| Crystal | Symmetry | Method | Remark | Result |
|---|---|---|---|---|
| TiGaTa2C4 | P2/m | r2SCAN+D3(BJ)+SOC | - | unit cell volume 85.30 Å³; number of formula units Z 1 |
| MnCoAs | F-43m | r2SCANh | - | unit cell volume 188.2 Å³; number of formula units Z 4 |
| Th3Os2Ir2Si4 | Immm | r2SCAN | - | unit cell volume (Z = 2) 422.6 Å³ |
| Sr2BaPBi | P4/mmm | PBEsol | - | unit cell volume 196.1 Å³; number of atoms in the cell 5; volume per atom 39.22 Å³ |
| AgMgAlS3 | C2221 | r2SCAN+rVV10 | - | unit cell volume 519.1 Å³; number of formula units Z 4; volume per atom 21.63 Å³ |
| ZnGa2S4 | I-42m | MACE-MPA-0 (machine-learned potential) | - | unit cell volume (14 atoms) 303.1 Å³ |
| Ag2Cu2CrTe4 | C2/m | PET-OMat-S (machine-learned potential) | - | unit cell volume (Z = 2) 406.5 Å³; volume per atom 22.58 Å³ |
| KLaCo4P4 | P4/mmm | r2SCAN | - | unit cell volume 169.5 Å³; number of atoms in the cell 10 |
| Ba2FeTaO6 (barium iron tantalate) | P4/mmm | PBEsol | not the ground state | unit cell volume (Z = 1) 131.2 Å³; volume per atom 13.12 Å³ |
| Pd4SiGe | P-6m2 | PET-OMat-S (machine-learned potential) | - | unit cell volume 89.25 Å³; number of formula units Z 1; volume per atom 14.88 Å³ |
| CaF2 (calcium fluoride) | P6_3/m | r2SCAN | - | unit cell volume (18 atoms) 251.1 Å³ |
| Fe4O5 | Cmcm | HSE06 | - | unit cell volume (36 atoms) 356.0 Å³ |
| Zr2SC MAX phase | - | r2SCAN | - | unit cell volume 124.1 Å³; number of formula units Z 2 |
| HfNbSnS6 | R3 | rVV10 | - | unit cell volume (hexagonal axes) 617.3 Å³; number of formula units Z 3 |
| layered perovskite potassium tetrafluorozincate | - | r2SCAN+rVV10 | - | unit cell volume (14 atoms) 210.0 Å³ |
| WMoP2I2 | P-6m2 | rev-vdW-DF2 | - | unit cell volume 129.6 Å³; number of formula units Z 1 |
| tetragonal barium metaplumbate | - | PBE | - | unit cell volume 329.4 Å³; number of formula units Z 4 |
| Pt4AgTiCu4 | Pmmm | r2SCAN+SOC | - | unit cell volume (Z = 1) 139.8 Å³ |
| MgIn2N2F2 | F-43m | SevenNet-0 (machine-learned potential) | - | unit cell volume (Z = 8) 839.9 Å³; volume per atom 15.00 Å³ |
| CaScO3 | Pnma | r2SCAN | - | unit cell volume 251.2 Å³; number of formula units Z 4 |
| zincblende SiSn | - | r2SCAN | - | unit cell volume 217.5 Å³; number of formula units Z 4 |
| Cd2ZnI6 | Ccce | r2SCAN | - | unit cell volume (36 atoms) 1499 Å³ |
| ZrSe5 | Cmcm | r2SCAN+rVV10 | - | unit cell volume 631.9 Å³; number of formula units Z 4 |
| La2AgPb | Fm-3m | SG4 | - | unit cell volume (Z = 4) 460.8 Å³ |
| HgO (mercuric oxide) | P6_3mc | PBE | - | unit cell volume 73.38 Å³; number of formula units Z 2; volume per atom 18.34 Å³ |
| Zr4Ni4LiAg | P4/m | optPBE-vdW | - | unit cell volume (10 atoms) 169.6 Å³ |
| Ca2Pt7AlP3 | I-4m2 | r2SCAN | - | unit cell volume 433.7 Å³; number of formula units Z 2 |
| SrZn | R-3m | MACE-MPA-0 (machine-learned potential) | - | unit cell volume (hexagonal axes) 417.5 Å³; number of formula units Z 6; volume per atom 34.79 Å³ |
| MnAu4Zn7 | P-1 | r2SCAN | - | unit cell volume (12 atoms) 183.6 Å³ |
| RbKLiI3 | C2/m | r2SCAN+rVV10 | - | unit cell volume (24 atoms) 977.3 Å³ |
| HfSnS2Te2 | P3m1 | r2SCAN+rVV10 | - | unit cell volume 164.7 Å³; number of formula units Z 1; volume per atom 27.45 Å³ |
| SbGa4PAs4 | R3m | GFN1-xTB (tight binding) | - | unit cell volume (hexagonal axes) 740.1 Å³; number of atoms in the cell 30; volume per atom 24.67 Å³ |